Calculated properties

When a randomly mixed alloy of (VₓIn₁₋ₓ)₂O₃ (x = 0.625) (#15) is calculated with r2SCAN+U, the cell volume per atom is 11.2 Å³ per atom. We ran LAK on LiHfPtAl (#216) and found that its ΔHf is -0.96 eV per atom. We ran r2SCAN + spin-orbit coupling on holes in the valence band of La₂P₃N₇ (#15) and found that its largest ratio of power factor to scattering time at 300 K is 19 ×10¹⁰ W/(m K² s), its largest ratio of power factor to scattering time at 600 K is 28 ×10¹⁰ W/(m K² s) and its largest ratio of power factor to scattering time at 900 K is 31 ×10¹⁰ W/(m K² s). When MnNi6Ga (P4/mmm) is calculated with PBEsol, the density of states within about 0.4 eV of the Fermi energy is 1.056 states/eV per atom, the spin polarisation in the vicinity of the Fermi level is 3.68 % and the largest local spin magnetic moment μ_spin is 3.006 μB. We ran r2SCAN on Nb2Co2Ir (P4/mbm) and found that its interband part of Im ε(ω) at a photon energy of 0.5 eV is 39, its interband part of Im ε(ω) at a photon energy of 0.75 eV is 39, its interband part of Im ε(ω) at a photon energy of 1 eV is 37, its interband part of Im ε(ω) at a photon energy of 1.25 eV is 40, its interband part of Im ε(ω) at a photon energy of 1.5 eV is 41 and its interband part of Im ε(ω) at a photon energy of 2 eV is 28. We ran r2SCAN + spin-orbit coupling on Mn₂TaAl (#225) and found that its mL(Mn) with spins along the a direction is -0.009 μB and its mL(Ta) with spins along the a direction is -0.049 μB. When a (211)-oriented cubic STO surface (#221) is calculated with r2SCAN, the surface energy is 1.24 J/m². We ran r2SCAN+rVV10 on BiSb₁₁ (#8) and found that its ΔHf is 0.00 eV per atom. When InAl₂PAs₂ (#119) is calculated with PBEsol (remark: doubtful), the static εr is 12.8. We ran HSE06 on C on Sb's site in Ga3AlSb4 (P-43m) and found that its trap level Et − Ev (0/-) is 0.02 eV and its trap depth Ec − Et (0/-) is 1.04 eV. We ran r2SCAN+rVV10 on C12H11NO2S (P-1) and found that its calculated bandgap is 2.49 eV. When SrSmAlO4 (I4mm) is calculated with r2SCAN, the mean Bader effective charge QB of Sr is 1.57 e, the mean Bader effective charge QB of Sm is 2.15 e, the mean Bader effective charge QB of Al is 2.59 e and the mean Bader effective charge QB of O is -1.58 e. We ran r2SCAN+U on K₄Mg₃MnF₁₂ (#229) and found that its site-resolved magnetic moment (Mn) is 4.23 μB. When Li7P3S11 (P-1) is calculated with r2SCAN, the G-modulus is 10.8 GPa, the Young's modulus is 28.3 GPa, the negative ratio of transverse to axial strain is 0.31, the mass density is 1.93 g/cm3, the inverse volume compressibility is 24.4 GPa and the elastic anisotropy index Aᵁ is 1.1. We ran rVV10 on C4Br2F6Te (C2/c) (at 6 GPa) and found that its me* is 2.75 m0. When the YSi/Ge(110) contact is calculated with r2SCAN, the interfacial energy σ is -0.809 J/m².